crystal  symmetry  system  theory  result  measured
B2 AuMg  -  ε_[001] = -0.8%, uniaxial  DFT (PBEsol)  theoretical density 10.61 g/cm3; ⟨d_NN⟩ 2.823 Å; shortest bond length from Mg to its first coordination sphere 2.823 Å; first-shell Mg bond distance (max.) 2.823 Å; avg. transverse strain ε_T 0.451 %  -
Ag₂FeI₄  I-42m  -  r2SCAN+rVV10  theoretical density 5.22 g/cm3; energy above the convex hull of competing phases 40 meV atom⁻¹; atomisation energy per atom 2.70 eV atom⁻¹  -
Be₂C₂Sc  P6₃/mmc  -  DFT (r2SCAN)  theoretical density 3.17 g/cm3; atomisation energy per atom 5.65 eV atom⁻¹; D(E_F) 0.426 per eV per atom  -
Cs₂F₆GaTl  Fm-3m  -  DFT (r2SCAN)  theoretical density 5.64 g/cm3; energy above the convex hull of competing phases -20 meV atom⁻¹; atomisation energy per atom 3.97 eV atom⁻¹  -
Mg2ZnN2  I4/mmm  -  DFT (r2SCAN)  theoretical density 3.97 g/cm3; atomisation energy per atom 3.50 eV atom⁻¹  -
Hg₃O₄S₃  R3m  -  rev-vdW-DF2  theoretical density 4.55 g/cm3  -
Cs2TeSe4  Cmcm  -  DFT (r2SCAN)  theoretical density 4.60 g/cm3; energy above the convex hull of competing phases -5 meV atom⁻¹; atomisation energy per atom 2.73 eV atom⁻¹  -
Ba₄Fe₄O₁₁  Cm  -  DFT (r2SCAN)  theoretical density 5.93 g/cm3; atomisation energy per atom 5.35 eV atom⁻¹  -
HgSe₂Zn  P3m1  -  DFT (r2SCAN)  theoretical density 6.757 g/cm3; ⟨d_NN⟩ 2.513 Å; unit-cell parameter a 4.166 Å; cell length c 6.931 Å; mean distance d_avg of the 4 nearest atoms from the Zn site 2.498 Å  -
Au₂O₃  Fdd2  -  r2SCAN+rVV10  theoretical density 11.32 g/cm3; energy above the convex hull of competing phases -63 meV atom⁻¹; atomisation energy per atom 3.41 eV atom⁻¹  density 11.33 g/cm³
Ruddlesden-Popper Eu₂O₄Ti  -  -  DFT (PBE)  theoretical density 7.30 g/cm3; energy above the convex hull of competing phases -4 meV atom⁻¹; atomisation energy per atom 6.16 eV atom⁻¹; D(E_F) 0.55 per eV per atom  -
Al₂Ba₂O₅  C2/m  -  DFT (r2SCAN)  theoretical density 4.63 g/cm3; atomisation energy per atom 5.91 eV atom⁻¹  -
TlHg2TaO6  R-3  -  r2SCAN+rVV10  theoretical density 11.09 g/cm3; atomisation energy per atom 4.37 eV atom⁻¹  -
GeNiTi  Pnma  -  DFT (r2SCAN)  theoretical density 7.23 g/cm3; energy above the convex hull of competing phases 48 meV atom⁻¹; atomisation energy per atom 5.11 eV atom⁻¹; D(E_F) 0.12 per eV per atom  density 7.11 g/cm³ (NiTiSi type, 293 K, X-ray density, X-ray diffraction)
K₂Se₃Sn  C2/m  -  DFT (r2SCAN)  theoretical density 3.47 g/cm3; energy above the convex hull of competing phases 11 meV atom⁻¹; atomisation energy per atom 3.13 eV atom⁻¹  K2Se3Sn (triclinic, P-1): density 3.53 g/cm³ (single crystal, calculated from X-ray cell)
EuMgSi  Pnma  -  DFT (r2SCAN)  theoretical density 4.76 g/cm3; energy above the convex hull of competing phases -63 meV atom⁻¹; atomisation energy per atom 3.37 eV atom⁻¹; D(E_F) 0.44 per eV per atom  -